DFT results

| Formula | Symmetry | Case | Theory | Remark | Result | measured |
|---|---|---|---|---|---|---|
| In₃TiCu₂O₆ | C2/m, no. 12 | - | r2SCAN meta-GGA | - | ρ 6.046 g/cm³; average nearest-neighbor distance 1.951 Å; lattice parameter along the a axis 11.91 Å; unit-cell parameter b 10.03 Å; length of lattice vector c 5.737 Å; ∠(a, c) of the conventional cell 99.37 deg | - |
| VCoGe | Pnma | - | r2SCAN meta-GGA | - | ρ 7.79 g/cm³; E_coh 4.70 eV per atom; density of states at the Fermi level 0.249 per eV per atom | - |
| ZrMoO₅ | I4/mmm, no. 139 | - | r²SCAN+rVV10 | - | ρ 4.50 g/cm³; E_compound − E_competing phases 205 meV atom⁻¹; E_coh 6.37 eV per atom | - |
| a-Te₈₅Sn₁₅ | - | - | r²SCAN+rVV10 | a learned potential made the glass | mass density 5.96 g/cm³ | - |
| TiNb₄Te₈ | P6₃/mmc, no. 194 | - | DFT (PBEsol) | - | ρ 7.50 g/cm³; density of states at the Fermi level 0.39 per eV per atom | - |
| HfW₂ | P6₃/mmc, no. 194 | NSP calculation | r2SCAN meta-GGA | - | ρ 16.60 g/cm³; E_coh 7.57 eV per atom; density of states at the Fermi level 0.387 per eV per atom | HfW2 (Fd-3m): density = 16.8 g/cm³ (approximate) |
| CuPtCrO₄ | P4₁22, no. 91 | - | r²SCAN+U | - | ρ 8.07 g/cm³; E_compound − E_competing phases 66 meV atom⁻¹ | - |
| orthorhombic BaPbO₃ | - | - | r2SCAN meta-GGA | - | ρ 8.26 g/cm³; E_compound − E_competing phases -30 meV atom⁻¹; E_coh 4.59 eV per atom | BaPbO3 (perovskite type): density = 8.352 g/cm³ (X-ray cell volume) |
| Ag₈Ga₇MoO₁₆ | R3̄m, no. 166 | - | HSE06 hybrid DFT | - | ρ 7.19 g/cm³; E_compound − E_competing phases 103 meV atom⁻¹ | - |
| GaZrSbSe₅ | C2/m, no. 12 | NSP calculation | r²SCAN+rVV10 | - | ρ 5.40 g/cm³; E_coh 3.94 eV per atom | - |
| Fe5Co2Ni | I4/mmm | - | r2SCAN meta-GGA | - | ρ 8.21 g/cm³; E_compound − E_competing phases 21 meV atom⁻¹; E_coh 4.81 eV per atom; density of states at the Fermi level 0.61 per eV per atom | - |
| SnO₂ | Fdd2, no. 43 | - | r2SCAN meta-GGA | - | ρ 3.87 g/cm³; E_compound − E_competing phases 532 meV atom⁻¹; E_coh 4.32 eV per atom | SnO2 (P42/mnm): cohesive energy = 4.76 eV per atom (heats of formation); SnO2 (tetragonal, P42/mnm): density = 7 g/cm³ |
| a-Se₅₄Ge₂₇As₁₉ | - | - | r²SCAN+rVV10 | a learned potential made the glass | mass density 4.386 g/cm³; Young's modulus of elasticity 18.586 GPa; average coordination number 2.703; mean bond length 2.414 Å; energy of formation -0.128 eV per atom | - |
| ZnO | Pa3̄, no. 205 | - | r2SCAN meta-GGA | - | ρ 6.24 g/cm³; E_compound − E_competing phases 157 meV atom⁻¹; E_coh 3.64 eV per atom | ZnO (P63mc): cohesive energy = 3.78 eV per atom; ZnO (zincite, P63mc): density = 5.6 g/cm³ |
| trigonal Li₂ZrF₆ | - | - | r2SCAN meta-GGA | - | ρ 3.692 g/cm³; average nearest-neighbor distance 2.007 Å; lattice parameter along the a axis 4.951 Å; length of lattice vector c 4.641 Å; average nearest-neighbor distance around Li (CN = 6) 2.005 Å | a = 4.97, c = 4.66 Å |
| Ba₂MgTiO₅ | Ima2, no. 46 | - | r²SCAN+U | - | ρ 5.26 g/cm³; E_compound − E_competing phases 122 meV atom⁻¹ | - |